| Formula | Space group | Method | Calculated E_g [eV] |
|---|---|---|---|
| SrPb3O4 | Pm | r²SCAN | 2.22 |
| Cu2C4N2H3SCl | P-1 | HSE | 2.21 |
| BaSr2Mg2Cu2As2P2 | P-31m | HSE | 1.15 |
| FePd9Al2 | P4/mmm | r²SCAN | 0.00 |
| MgCdSi2As4 | I-4 | GW (G0W0@HSE06) | 1.93 |
| CsThSe2 | P6_3/mmc | HSE | 0.00 |
| SrCrSn(PO4)3 | R-3 | r2SCAN+U | 3.83 |
| LiIrS2 | P-3m1 | GW (G0W0@HSE06) | 2.30 |